WRu3IrSi5 in P4mm, tetragonal was studied in OFR2 (remark: doubtful: it includes the strain energy of another functional's geometry), where its energy of formation equals -0.37 eV/atom. A statistically disordered mixed crystal of Pd0.254Ag0.746 in Fm-3m, cubic was studied in r2SCAN, where its volume equals 16.6 Å³/atom. Within PBEsol, NiAl7 in Fm-3m, cubic is found to have a density of states within about 0.4 eV of the Fermi level of 0.432 states/eV per atom. Within r2SCAN, Al6Ge5 (0001) in R-3c, rhombohedral is found to have a surface energy of 0.79 J/m2.